Calculated properties

DFT-r2SCAN gives Sc2TiRh3 (space group Cmmm, No. 65) a L* (CIELAB colour) of 71, a CIE a* of 4, a CIELAB b* (+ yellow, − blue) of 5 and a C* value in CIELAB color space of 6.

r²SCAN+rVV10 gives ZrTe3 (space group P2_1/m, No. 11) a L* (CIELAB colour) of 67, a CIE a* of 3, a CIELAB b* (+ yellow, − blue) of 2 and a C* value in CIELAB color space of 4.

DFT-r2SCAN predicts that ZrRu3C (space group Pm-3m, No. 221) has a L* (CIELAB colour) of 76, a CIE a* of 1, a CIELAB b* (+ yellow, − blue) of -6 and a C* value in CIELAB color space of 7.

DFT-r2SCAN gives Pt2Ag6Au (space group C2/m) a L* (CIELAB colour) of 81, a CIE a* of 2, a CIELAB b* (+ yellow, − blue) of 6 and a C* value in CIELAB color space of 6.

DFT-r2SCAN gives LaPd5InP2 (space group P4/mmm, No. 123) a L* (CIELAB colour) of 79, a CIE a* of 3, a CIELAB b* (+ yellow, − blue) of 7 and a C* value in CIELAB color space of 8.

DFT-r2SCAN predicts that HfNi2Pd (space group P4/mmm, No. 123) has a L* (CIELAB colour) of 83, a CIE a* of -2, a CIELAB b* (+ yellow, − blue) of 2 and a C* value in CIELAB color space of 3.

DFT-r2SCAN gives Ca2HfTiAs4 (space group P2/m, No. 10) a L* (CIELAB colour) of 66, a CIE a* of 5, a CIELAB b* (+ yellow, − blue) of 0.00 and a C* value in CIELAB color space of 5.

DFT-r2SCAN gives La2Pd5Zn2 (space group P4/mmm, No. 123) a L* (CIELAB colour) of 73, a CIE a* of 3, a CIELAB b* (+ yellow, − blue) of -4 and a C* value in CIELAB color space of 5.